First-principles data

1. hexagonal magnesium sulfide in P6_3mc: r2SCAN shifted to the HSE06 gap n_∞ 1.97, ε_inf 3.87, real part of the complex refractive index at 589 nm 2.02, long-wavelength refractive-index anisotropy 0.007, birefringence (λ = 589 nm) 0.008, V-number 25; vs experimental value: MgS (B1, Fm-3m): refractive index = 2.271 (at 589 nm); MgS (rock-salt, Fm-3m): electronic permittivity = 5.11
2. NaSF5 in Pnma: r2SCAN shifted to the HSE06 gap n_∞ 1.47, ε_inf 2.17, real part of the complex refractive index at 589 nm 1.49, long-wavelength refractive-index anisotropy 0.118, birefringence (λ = 589 nm) 0.124, V-number 54
3. hexagonal Y(NH3)5(BH4)3 in P6_3: r2SCAN+rVV10 shifted to the HSE06 gap n_∞ 1.52, ε_inf 2.31, real part of the complex refractive index at 589 nm 1.54, long-wavelength refractive-index anisotropy 0.019, birefringence (λ = 589 nm) 0.021, V-number 47
4. monoclinic Tl3Bi2CrSe6 in C2/m: r2SCAN+rVV10 shifted to the HSE06 gap n_∞ 3.81, ε_inf 14.5, real part of the complex refractive index at 589 nm 4.65, long-wavelength refractive-index anisotropy 0.132, birefringence (λ = 589 nm) 0.104, direct absorption onset at α = 1 μm⁻¹ 1.24 eV
5. orthorhombic BaPrAgSe2S in Cmcm: r2SCAN+rVV10 shifted to the HSE06 gap n_∞ 2.54, ε_inf 6.48, real part of the complex refractive index at 589 nm 2.75, long-wavelength refractive-index anisotropy 0.058, birefringence (λ = 589 nm) 0.085, direct absorption onset at α = 1 μm⁻¹ 2.56 eV
6. monoclinic Bi4GeS7 in Cm: r2SCAN shifted to the HSE06 gap + SOC n_∞ 4.04, ε_inf 16.3, real part of the complex refractive index at 589 nm 4.34, long-wavelength refractive-index anisotropy 0.695, birefringence (λ = 589 nm) 0.366, direct absorption onset at α = 1 μm⁻¹ 0.94 eV
7. triclinic Rb2In2B2P4O16(OH)2 in P-1: r2SCAN shifted to the HSE06 gap n_∞ 1.60, ε_inf 2.55, real part of the complex refractive index at 589 nm 1.61, long-wavelength refractive-index anisotropy 0.017, birefringence (λ = 589 nm) 0.018, V-number 79
8. hexagonal Ba3Co(CN)3 in P6_3/m: r2SCAN shifted to the HSE06 gap n_∞ 2.61, ε_inf 6.83, real part of the complex refractive index at 589 nm 3.75, long-wavelength refractive-index anisotropy 0.473, birefringence (λ = 589 nm) 1.364, direct absorption onset at α = 1 μm⁻¹ 1.87 eV
9. orthorhombic CsAlSiO4 in Pna2_1: r2SCAN shifted to the HSE06 gap n_∞ 1.58, ε_inf 2.48, real part of the complex refractive index at 589 nm 1.59, long-wavelength refractive-index anisotropy 0.007, birefringence (λ = 589 nm) 0.007, V-number 71; vs experimental value: CsAlSiO4 (phase not stated): refractive index = 1.574 (at 589 nm, optically isotropic)
10. monoclinic Cs3NdCr3O12 in C2/c: r2SCAN shifted to the HSE06 gap n_∞ 1.88, ε_inf 3.53, real part of the complex refractive index at 589 nm 1.94, long-wavelength refractive-index anisotropy 0.043, birefringence (λ = 589 nm) 0.049, V-number 21
11. Cs3LaDy2Se6 in C2/m: r2SCAN+rVV10 shifted to the HSE06 gap n_∞ 2.27, ε_inf 5.14, real part of the complex refractive index at 589 nm 2.41, long-wavelength refractive-index anisotropy 0.076, birefringence (λ = 589 nm) 0.105, V-number 11
12. orthorhombic Ba2V2TeO10 in Pbca: r2SCAN shifted to the HSE06 gap n_∞ 2.04, ε_inf 4.18, real part of the complex refractive index at 589 nm 2.10, long-wavelength refractive-index anisotropy 0.033, birefringence (λ = 589 nm) 0.035, V-number 23